Simulation summary

rhombohedral MoS2 | PET-MAD-S 1.6+D3(BJ) (machine-learned potential) | conventional cell volume (hexagonal axes): 160.4 Å³ | number of atoms in the cell: 9
BaZrAs2O8 [P-3m1] | HSE06 | unit-cell volume (12 atoms): 197.7 Å³ | volume per atom: 16.48 Å³
Pt6Cu3NiAl6 [I4mm] | EAM (force field) (remark: doubtful: it relaxed to a cell whose proportions differ from the given one's by over 8%) | unit cell volume (32 atoms): 457.5 Å³
In1 Li6 Sb1 [P4/mmm, No. 123] | r²SCAN | unit cell volume: 143.9 Å³ | number of atoms in the cell: 8
chalcopyrite LiGaSe2 | HSE06 | volume of the conventional unit cell: 374.6 Å³ | number of atoms in the cell: 16
Ca1 Ge1 Pt2 Ti1 [I-4m2, No. 119] | HISS | unit-cell volume: 187.9 Å³ | number of atoms in the cell: 10
Bi1 F4 Na1 [P3, No. 143] | r²SCAN | cell volume V: 236.0 Å³ | number of atoms in the cell: 18 | volume per atom: 13.11 Å³
O6 Ta2 V1 [C2/m, No. 12] | r²SCAN | unit cell volume: 225.4 Å³ | number of atoms in the cell: 18 | volume per atom: 12.52 Å³
Pt7 S8 Sn8 Tc1 [P1, No. 1] | r²SCAN | volume of the conventional unit cell (Z = 1): 471.4 Å³
Co3 Fe2 Pt1 [Pmm2, No. 25] | GGA-PBEsol | cell volume: 69.64 Å³ | number of atoms in the cell: 6
Br3 Cs1 K2 [I4/mmm, No. 139] | GGA-PBEsol | unit cell volume (12 atoms): 475.7 Å³ | volume per atom: 39.64 Å³
ordered InP0.2As0.6Sb0.2 [R3m, No. 160] | r²SCAN | unit cell volume (hexagonal axes, 30 atoms): 877.1 Å³
In1 Te1 [C2/m, No. 12] | LDA | cell volume (24 atoms): 782.5 Å³
Hg1 Nd1 Pt4 [F-43m, No. 216] | r²SCAN | unit cell volume: 446.2 Å³ | number of formula units Z: 4
Ca1 Cd1 Sb2 [Imm2, No. 44] | r²SCAN+rVV10 | cell volume: 436.3 Å³ | number of formula units Z: 4 | volume per atom: 27.27 Å³
Al1 Co1 Ru1 [P3m1, No. 156] | GGA-PBEsol | unit-cell volume (Z = 2): 77.47 Å³ | volume per atom: 12.91 Å³